First-principles data

| compound | space group | theory | result |
|---|---|---|---|
| orthorhombic Ni$_4$Pd | Immm | r²SCAN+rVV10 | unit cell volume (Z = 2) 113.8 Å³ |
| Ho6Ni2Ga | Immm | r²SCAN | unit cell volume (Z = 4) 854.6 Å³ |
| orthorhombic ZnAlPSe | Pmc2$_1$ | r²SCAN | unit cell volume (Z = 4) 350.6 Å³ |
| 15R-carborundum | - | PET-OMat-S (machine-learned potential) | unit cell volume (hexagonal axes) 314.7 Å³; number of formula units Z 15 |